{"compound": "SnTi2C MAX phase", "method": "DFT (r2SCAN)", "unit cell volume [Å³]": 119.0, "number of atoms in the cell": 8}
{"compound": "barium tin sulfide BaSnS2", "space_group": "#15", "method": "r2SCAN+rVV10", "cell volume V [Å³]": 463.8, "number of formula units Z": 4, "volume per atom [Å³]": 28.99}
{"compound": "TlBaLaWO6", "space_group": "F-43m", "method": "DFT (r2SCAN)", "conventional cell volume (40 atoms) [Å³]": 640.4}
{"compound": "KY(SO4)2", "space_group": "C2", "method": "DFT (PBEsol)", "unit-cell volume [Å³]": 339.6, "number of atoms in the cell": 24, "volume per atom [Å³]": 14.15}